Calculated properties

* glassy O0.6Al0.4, Gd_Al, averaged over sites: HSE06 (remark: this method failed its lab check; a learned potential made the glass; the carrier often lies away from the defect) transition level above valence band (+1/0) 0.90 eV, transition level below conduction band (+1/0) 4.56 eV
* triclinic Y2SrSi3O10 in P-1, Li_Sr: DD-RSH-CAM (remark: further charges may be stable) transition level above valence band (0/-1) 2.67 eV, transition level below conduction band (0/-1) 6.18 eV
* orthorhombic CuMgP in Pnma, S_P: HSE06 (remark: further charges may be stable) transition level above valence band (+1/0) 0.49 eV, transition level below conduction band (+1/0) 0.00 eV
* tetragonal SiSe2 in I4/mcm, Se_Si: r2SCAN+rVV10 with HSE06 band edges (remark: further charges may be stable) transition level above valence band (0/-1) 1.64 eV, transition level below conduction band (0/-1) 0.86 eV, transition level above valence band (-1/-2) 2.15 eV, transition level below conduction band (-1/-2) 0.35 eV
* 2H-MoS2 in P6_3/mmc, C_S–W_Mo: HSE06 (remark: at or just beyond a band edge in HSE06) transition level above valence band (-1/-2) 1.44 eV, transition level below conduction band (-1/-2) 0.00 eV
* chalcopyrite BeSiP2, P_i: DD-RSH-CAM (remark: further charges may be stable) transition level above valence band (+1/-1) 1.31 eV, transition level below conduction band (+1/-1) 0.63 eV
* monoclinic BaPdS2O8 in C2/m, Cl_O, Wyckoff 4i, at 0.36 0 0.03 in direct coordinates: r2SCAN with HSE06 band edges transition level above valence band (+1/0) 2.01 eV, transition level below conduction band (+1/0) 1.31 eV, transition level above valence band (0/-1) 2.07 eV, transition level below conduction band (0/-1) 1.26 eV
* Cd2Sn2AsP3 in C2, Sn vacancy: r2SCAN+rVV10 with HSE06 band edges transition level above valence band (+2/0) 0.05 eV, transition level below conduction band (+2/0) 0.92 eV
* monoclinic Bi2Sr2O2Se3 in C2/m, Sr_Bi: r2SCAN with HSE06 band edges transition level above valence band (0/-1) 0.01 eV, transition level below conduction band (0/-1) 1.68 eV
* V2O5 in C2/m, Mo on V's site: r2SCAN+rVV10 with HSE06 band edges (remark: further charges may be stable) transition level above valence band (+1/0) 2.53 eV, transition level below conduction band (+1/0) 0.61 eV
* Cd2B2O5 in P-1, Li on Cd's site, site 2i at 0.23 0.35 0.09: DD-RSH-CAM (remark: further charges may be stable) transition level above valence band (0/-1) 2.35 eV, transition level below conduction band (0/-1) 3.91 eV
* ScInS2 in R-3m, Sc on In's site: r2SCAN with HSE06 band edges (remark: further charges may be stable) transition level above valence band (+2/0) 0.44 eV, transition level below conduction band (+2/0) 0.39 eV
* tetragonal scheelite VBiO4 in I4_1/a, O_i: r2SCAN with HSE06 band edges (remark: further charges may be stable) transition level above valence band (+2/0) 0.79 eV, transition level below conduction band (+2/0) 2.50 eV, transition level above valence band (0/-2) 1.58 eV, transition level below conduction band (0/-2) 1.70 eV
* monoclinic PtCdGeO5 in C2/c, Cd_Pt: r2SCAN with HSE06 band edges (remark: further charges may be stable) transition level above valence band (-1/-2) 0.74 eV, transition level below conduction band (-1/-2) 1.62 eV
* Te2O3F2 in P-1, F vacancy, site 2i at 0.39 0.8 0.52: r2SCAN+rVV10 with HSE06 band edges (remark: further charges may be stable) transition level above valence band (+1/-1) 2.86 eV, transition level below conduction band (+1/-1) 1.80 eV
* m-HfO2, Sn_Hf–W_Hf: HSE06 transition level above valence band (-2/-3) 5.44 eV, transition level below conduction band (-2/-3) 0.25 eV
* triclinic MgMoO4·H2O in P-1, Mn_Mg: r2SCAN with HSE06 band edges transition level above valence band (+2/+1) 1.74 eV, transition level below conduction band (+2/+1) 3.95 eV, transition level above valence band (+1/0) 2.61 eV, transition level below conduction band (+1/0) 3.08 eV
* tetragonal ordered CdTe0.2S0.8 in I-4m2, N_S, Wyck. 4f, x/a = 0, y/b = 0.5, z/c = 0.64: r2SCAN+rVV10 with HSE06 band edges transition level above valence band (0/-1) 0.09 eV, transition level below conduction band (0/-1) 1.29 eV
* rhombohedral SmOF, F_i: HSE06 (remark: 4f levels left out) transition level above valence band (+1/-1) 1.55 eV, transition level below conduction band (+1/-1) 4.69 eV
* InP, N_P–O_P: r2SCAN transition level above valence band (+1/0) 0.84 eV, transition level above valence band (0/-1) 0.97 eV
* monoclinic BaSb2Se4 in P2_1/c, H_i: DD-RSH-CAM transition level above valence band (+1/-1) 1.12 eV, transition level below conduction band (+1/-1) 0.61 eV
* orthorhombic ordered CdTe0.25Se0.75 in Pmm2, In_Cd, Wyckoff position 1a (0, 0, 0): HSE06 transition level above valence band (+1/0) 1.27 eV, transition level below conduction band (+1/0) 0.01 eV
* β-Si3N4, Zr_Si: PBE0 transition level above valence band (0/-1) 4.87 eV
* ordered Hf0.5Zr0.5O2 in Pc, O_i, alloy with ordered site occupancy: PBE0 transition level above valence band (0/-2) 2.70 eV